DFT results

Q: What does HSE06 give for cubic Au$_{4}$Si (Im$\bar{3}$m)?
A: The cell volume V is 195.4 Å³ and the number of formula units Z is 2.

Q: What does r2SCAN give for orthorhombic Ga$_{3}$Y$_{2}$ (Immm)?
A: The cell volume V is 216.1 Å³, the number of formula units Z is 2 and the volume per atom is 21.61 Å³.

Task: estimate the r2SCAN result for orthorhombic La$_{3}$Ge$_{2}$Cl (Immm).
Answer: cell volume V 356.6 Å³ and number of formula units Z 2

Q: What does r2SCAN give for Au2Al3Pb (P4/nmm)?
A: The cell volume V is 238.1 Å³ and the number of formula units Z is 2.

Task: estimate the r2SCAN result for tetragonal Au$_{3}$Ag$_{2}$ (I4/mmm).
Answer: cell volume V 174.0 Å³ and number of atoms in the cell 10

Q: What does HSE06+D3 give for Ca2SeBr2 (P-3m1)?
A: The cell volume V (5 atoms) is 142.4 Å³.

Q: What does r2SCAN give for Cu2MgSiTeSe3 (Cm)?
A: The cell volume V is 372.8 Å³, the number of atoms in the cell is 16 and the volume per atom is 23.30 Å³.

Q: What does HSE06 give for LiCu2AgCl4 (I-4)?
A: The cell volume V (16 atoms) is 352.0 Å³.

Task: estimate the PBEsol result for Ta3Si5 (P4/mmm).
Answer: cell volume V 118.8 Å³ and number of formula units Z 1

Q: What does SevenNet-l3i5 (machine-learned potential) give for V6CuCo (Pm-3)?
A: The cell volume V is 101.7 Å³ and the number of formula units Z is 1.

Task: estimate the r2SCAN result for HfAlC2 (R-3m).
Answer: cell volume V (hexagonal axes) 134.3 Å³, number of atoms in the cell 12 and volume per atom 11.19 Å³

Q: What does r2SCAN give for orthorhombic Pt$_{2}$CsSi$_{2}$ (Fmmm)?
A: The cell volume V is 511.8 Å³ and the number of atoms in the cell is 20.

Task: estimate the MACE-MPA-0+D3(BJ) (machine-learned potential) result for rhombohedral SnCaO$_{3}$ (R3m).
Answer: cell volume V (hexagonal axes, Z = 3) 201.9 Å³ and volume per atom 13.46 Å³

Task: estimate the PBE+D4 result for hexagonal AlBNAs (P$\bar{6}$m2).
Answer: cell volume V 59.41 Å³ and number of formula units Z 1

Task: estimate the PET-OMat-S (machine-learned potential) result for Zr2HfO6 (I4/mmm).
Answer: cell volume V 199.2 Å³ and number of formula units Z 2

Q: What does PBE give for ZrSiO4 (F-43m)?
A: The cell volume V (24 atoms) is 570.4 Å³.